First-principles data

| Crystal | Symmetry | Functional | Pd–neighbour distance averaged over the 12 closest atoms [angstrom] |
|---|---|---|---|
| Co2NiPd2Pt5Cu6 | P1 | r²SCAN | 2.702 |